First-principles data

| formula | space group | functional | result |
|---|---|---|---|
| Cu₅W | Amm2, No. 38 | r2SCAN | cell volume V 148.7 Å³; number of formula units Z 2 |
| LaGeS | P4/nmm, No. 129 | r2SCAN | cell volume V 146.1 Å³; number of atoms in the cell 6 |
| Hf2Nb2Ta3TiC8 | P1 | PBEsol | cell volume V 178.0 Å³; number of formula units Z 1 |
| CuV | P4/mmm, No. 123 | r2SCAN | cell volume V 76.02 Å³; number of formula units Z 3 |
| VTi₂ScN₂ | Amm2, No. 38 | r2SCAN | cell volume V 150.1 Å³; number of formula units Z 2 |
| TiTaB3 | Cmcm | MACE-MPA-0 (machine-learned potential) | cell volume V (20 atoms) 194.2 Å³; volume per atom 9.713 Å³ |
| Al₂GaScO₆ | Cm, No. 8 | MACE-MPA-0 (machine-learned potential) | cell volume V (20 atoms) 217.3 Å³; volume per atom 10.87 Å³ |
| NbSe₂H | R3m, No. 160 | LDA | cell volume V (hexagonal axes, 12 atoms) 189.6 Å³ |
| Nb₅Hf₂ | I4/mmm, No. 139 | SevenNet-0 (machine-learned potential) | cell volume V 272.1 Å³; number of formula units Z 2 |
| SnGeSe₂ | R3̄m, No. 166 | SevenNet-l3i5 (machine-learned potential) | cell volume V (hexagonal axes) 305.2 Å³; number of formula units Z 3 |
| K5NaSe3 | P-62m | PET-OMAD-S (machine-learned potential) | cell volume V (9 atoms) 319.3 Å³ |
| CuAlO2 | Cmcm | r2SCAN | cell volume V 158.4 Å³; number of formula units Z 4 |
| Mg5B6O2 | R-3m | r2SCAN | cell volume V (hexagonal axes, Z = 3) 371.7 Å³ |
| BiPt₂SbAs₂ | P2₁, No. 4 | PBEsol | cell volume V (Z = 2) 248.7 Å³ |
| Bi₂AuS₃F | P2₁/m, No. 11 | PET-MAD-S 1.6 (machine-learned potential) | cell volume V (Z = 2) 317.4 Å³; volume per atom 22.67 Å³ |
| HfPd2Ag | P4/mmm | PET-OMat-S (machine-learned potential) | cell volume V (4 atoms) 68.36 Å³ |
| Au₂V₅Zr | P4̄m2, No. 115 | PET-OMat-S (machine-learned potential) | cell volume V (8 atoms) 124.9 Å³; volume per atom 15.61 Å³ |
| OsBe2 | I4/mmm | r2SCAN | cell volume V 61.02 Å³; number of atoms in the cell 6 |
| AgTaWO6 | Pna21 | HSE06 | cell volume V (Z = 4) 555.1 Å³ |
| AgCsCl₃ | I4/mcm, No. 140 | r²SCAN+rVV10 | cell volume V (20 atoms) 535.0 Å³ |
| Cs2SrPbF6 | Pc | r2SCAN | cell volume V (20 atoms) 435.6 Å³ |
| Al₇P₃As₃Sb | Imm2, No. 44 | PBEsol | cell volume V 633.9 Å³; number of atoms in the cell 28 |
| Zr₄Ti₄CN | C2/m, No. 12 | PBEsol | cell volume V 324.5 Å³; number of atoms in the cell 20; volume per atom 16.23 Å³ |
| IrSbTe | P213 | r2SCAN | cell volume V (Z = 4) 267.8 Å³ |
| HfPbBa₂O₆ | P4/mmm, No. 123 | MACE-MPA-0 (machine-learned potential) | cell volume V 155.8 Å³; number of formula units Z 1 |
| orthorhombic perovskite RhSrO₃ | - | r2SCAN | cell volume V 242.6 Å³; number of atoms in the cell 20; volume per atom 12.13 Å³ |
| Ba3Mn4Zn3As4Te4 | I-4m2 | r²SCAN+rVV10 | cell volume V (36 atoms) 942.5 Å³; volume per atom 26.18 Å³ |
| MgZnS2 | P-4m2 | r2SCAN | cell volume V 84.36 Å³; number of formula units Z 1 |
| TaZrSi₂C₄ | P1, No. 1 | r2SCAN | cell volume V (Z = 2) 197.2 Å³ |
| MgAg2SnS4 | P-42m | PBEsol | cell volume V 185.7 Å³; number of atoms in the cell 8 |
| Zn₂Mg₄Y | P4₂/mnm, No. 136 | r2SCAN | cell volume V (Z = 2) 296.8 Å³ |
| Ge₄Se₂STe | Cmmm, No. 65 | r2SCAN | cell volume V 361.4 Å³; number of formula units Z 2 |